anti-NiAs-type NbN
functional: DFT (PBE)
conventional cell volume: 42.87 Å³
number of atoms in the cell: 4

Ti6WO12 (R-3, no. 148)
functional: DFT (PBEsol)
volume of the unit cell (hexagonal axes): 579.3 Å³
number of formula units Z: 3

Cs2SrRuO6 (Fm-3m, no. 225)
functional: HSEsol
unit-cell volume (40 atoms): 641.5 Å³

Ba2HfPdO6 (Fm-3m, no. 225)
functional: BEEF-vdW
unit-cell volume: 563.1 Å³
number of atoms in the cell: 40

NaMgSc(CN2)F4 (Pnma, no. 62)
functional: r2SCAN meta-GGA
volume of the unit cell (40 atoms): 525.2 Å³

BaCaTe2 (R-3m, no. 166)
functional: DFT (PBEsol)
cell volume V (hexagonal axes): 435.3 Å³
number of formula units Z: 3

LaMg4Ir (Pmma, no. 51)
functional: r2SCAN meta-GGA
cell volume V (Z = 2): 280.2 Å³

Ba3Sn4 (P4_2/mnm, no. 136)
functional: r2SCAN meta-GGA
unit cell volume (28 atoms): 1060 Å³

Pt5Se8Te2 (P3m1, no. 156)
functional: rev-vdW-DF2
cell volume: 320.3 Å³
number of formula units Z: 1

Al3In (I4/mmm)
functional: DFT (PBEsol)
cell volume V (8 atoms): 149.1 Å³

MoNi2Cu (P4/mmm, no. 123)
functional: WC
conventional cell volume: 47.57 Å³
number of formula units Z: 1

Zr2B (R3m)
functional: MACE-MPA-0 (machine-learned potential)
cell volume V (hexagonal axes, 18 atoms): 307.9 Å³

Sr2AlSi (R3m, no. 160)
functional: r2SCAN+rVV10
cell volume V (hexagonal axes): 392.4 Å³
number of formula units Z: 3

Ti4CN3 (Pmmm, no. 47)
functional: PET-OMAD-S (machine-learned potential)
volume of the unit cell: 75.32 Å³
number of atoms in the cell: 8
volume per atom: 9.415 Å³

Ti6GeSb (Pm-3, no. 200)
functional: DFT (PBEsol)
volume of the conventional unit cell (Z = 1): 130.3 Å³
volume per atom: 16.29 Å³

LiCo6N4 (P-6m2)
functional: DFT (PBE)
conventional cell volume: 93.43 Å³
number of formula units Z: 1
volume per atom: 8.494 Å³

Sr4InBi8 (Pmm2, no. 25)
functional: r2SCAN+rVV10
unit cell volume: 438.2 Å³
number of formula units Z: 1
volume per atom: 33.71 Å³

Bi2PN (Cmc2_1, no. 36)
functional: r2SCAN+rVV10
unit-cell volume (16 atoms): 404.6 Å³

Ti3Ta3C4Si2 (P3m1, no. 156)
functional: DFT (PBE)
unit cell volume (12 atoms): 150.7 Å³
volume per atom: 12.56 Å³

C15 CaRh2
functional: DFT (PBEsol)
conventional cell volume: 413.5 Å³
number of formula units Z: 8

ordered Al0.5In0.5GaS3 (R3, no. 146)
functional: DFT (PBE)
conventional cell volume (hexagonal axes, 30 atoms): 583.5 Å³

GdHBr (R-3m)
functional: r2SCAN+rVV10
conventional cell volume (hexagonal axes): 374.2 Å³
number of formula units Z: 6

HfPtGe (P6_3mc, no. 186)
functional: DFT (PBEsol)
volume of the unit cell (6 atoms): 103.8 Å³

InAlGa2P3Sb (Pm, no. 6)
functional: GAM
unit cell volume: 195.9 Å³
number of formula units Z: 1

TaGeSi (P3212)
functional: r2SCAN meta-GGA
unit cell volume: 136.9 Å³
number of atoms in the cell: 9
volume per atom: 15.21 Å³

Ga4PN3 (P3m1, no. 156)
functional: PET-OMAD-S (machine-learned potential)
cell volume: 105.8 Å³
number of atoms in the cell: 8

Ti8Pb (I4/mmm, no. 139)
functional: r2SCAN meta-GGA
conventional cell volume (18 atoms): 323.4 Å³

Pd2Si (Fm-3m, no. 225)
functional: DFT (PBE)
cell volume V: 188.2 Å³
number of atoms in the cell: 12

NbIBrCl2 (Immm, no. 71)
functional: r2SCAN+rVV10
unit cell volume: 574.4 Å³
number of atoms in the cell: 20
volume per atom: 28.72 Å³

LiYbSb (Pnma, no. 62)
functional: r2SCAN meta-GGA
conventional cell volume: 284.0 Å³
number of formula units Z: 4

LiCd3 (P6_3/mmc, no. 194)
functional: r2SCAN meta-GGA
unit cell volume (8 atoms): 156.6 Å³

Hf3ZnC2 (P6_3/mmc, no. 194)
functional: r2SCAN meta-GGA
unit cell volume (Z = 2): 181.0 Å³
volume per atom: 15.08 Å³